First-principles data

We ran r2SCAN on YCrPt6 in P4/mmm and found that its density of electronic states g(E) within roughly 0.4 eV on either side of the Fermi level is 0.937 states/eV per atom, its spin polarisation near the Fermi level is 35.37 % and its largest on-site spin moment is 3.296 Bohr magnetons.
We ran PBEsol on a neutral Fe_Mo center in MoFe4 in No. 87 (25-site supercell) and found that its density of electronic states g(E) within roughly 0.4 eV on either side of the Fermi level is 0.777 states/eV per atom, its spin polarisation near the Fermi level is 8.25 %, its total spin magnetic moment of the cell is 43.93 Bohr magnetons and its largest on-site spin moment is 2.272 Bohr magnetons.
We ran PBEsol on YPdZn in No. 157 and found that its density of electronic states g(E) within roughly 0.4 eV on either side of the Fermi level is 0.644 states/eV per atom.
When a Ni_Pt center (4-fold site) in Ca2Pt3AlSi4 in No. 21 (on 1 of 9 sublattice sites) is calculated with HSE03, the density of electronic states g(E) within roughly 0.4 eV on either side of the Fermi level is 0.310 states/eV per atom.
When a neutral H interstitial in Ba3AgSb2O9 in P-3m1 (45-atom cell) is calculated with AM05 (remark: doubtful: a missing or small moment may come from starting with too little spin, or none), the density of electronic states g(E) within roughly 0.4 eV on either side of the Fermi level is 0.204 states/eV per atom.
When an Au_Ag center (site 1 of 4) in Ag4Cu3Al in No. 160 (on 1 of 16 sublattice sites) is calculated with PBEsol, the density of electronic states g(E) within roughly 0.4 eV on either side of the Fermi level is 0.285 states/eV per atom.
When an Ag_Mg center (site 1 of 4) in Mg9In2Sn in No. 123 (on 1 of 36 sublattice sites) is calculated with PBEsol+D3(BJ), the density of electronic states g(E) within roughly 0.4 eV on either side of the Fermi level is 0.397 states/eV per atom.
When Hf4RhAg in P4/mmm is calculated with r2SCAN, the density of electronic states g(E) within roughly 0.4 eV on either side of the Fermi level is 0.554 states/eV per atom and the highest Γ-point phonon frequency of the simulation cell is 177.2 cm-1.